DFT results

Q: What does r2SCAN give for Pd4BiAs (space group P21/m)?
A: The cell volume per atom is 17.4 A^3/atom.

Q: What does PBEsol give for Sc2Co2Zn (100) (space group Immm) (film thickness 11.8 Å)?
A: The density of states within about 0.2 eV of the Fermi energy is 0.745 states/eV per atom.